Computed values

## MgAl₂SeS₃ (Cm)
DFT-HSE06 results
cell volume V (Z = 2): 317.9 Å³
volume per atom: 22.71 Å³

## η-Nb₃Ni₂Si
DFT-r2SCAN results
unit cell volume (96 atoms): 1387 Å³

## Ta4NbMo5 (P4/mmm)
SevenNet-l3i5 (machine-learned potential) results
unit cell volume: 169.6 Å³
number of formula units Z: 1

## Mo₂SSe₃ (P6̄m2)
r2SCAN+rVV10 results
unit cell volume: 239.7 Å³
number of formula units Z: 2
volume per atom: 19.97 Å³

## La₃Rh₂PtSn₃ (P6̄2m)
DFT-r2SCAN results
volume of the conventional unit cell: 209.5 Å³
number of atoms in the cell: 9

## HfPtZn (Cmcm)
rMS-RPBEl results
cell volume V (12 atoms): 203.3 Å³

## Rb2NaTiCl6 (Immm)
r2SCAN+U+rVV10 results
cell volume (Z = 2): 528.4 Å³

## Sn₉Si₁₆O₃₀S₂₀ (Cm)
r2SCAN+rVV10 results
unit cell volume: 2754 Å³
number of formula units Z: 2
volume per atom: 18.36 Å³

## Mo4CoRh (F-43m)
DFT-r2SCAN results
volume of the unit cell: 371.3 Å³
number of atoms in the cell: 24

## La₂BrClF₄ (R3m)
r2SCAN+D3 results
cell volume V (hexagonal axes): 467.0 Å³
number of atoms in the cell: 24

## Lu₂ZrO₅ (C2/c)
DFT-r2SCAN results
unit cell volume (32 atoms): 438.1 Å³
volume per atom: 13.69 Å³

## Zr₂GeSiO₈ (Cmm2)
DFT-PBE results
volume of the unit cell: 261.9 Å³
number of atoms in the cell: 24

## monoclinic germanium dioxide
DFT-PBEsol results
conventional cell volume: 167.2 Å³
number of atoms in the cell: 18

## Sr₂CdSeO₆ (Fm3̄m)
DFT-r2SCAN results
volume of the unit cell (Z = 4): 513.5 Å³
volume per atom: 12.84 Å³

## Zr₃Pd₄Si₂ (P6̄2m)
DFT-PBEsol results
unit cell volume (9 atoms): 149.1 Å³

## indium sulfide (In₂S₃) (P3̄m1)
r2SCAN+rVV10 results
unit cell volume: 945.6 Å³
number of formula units Z: 8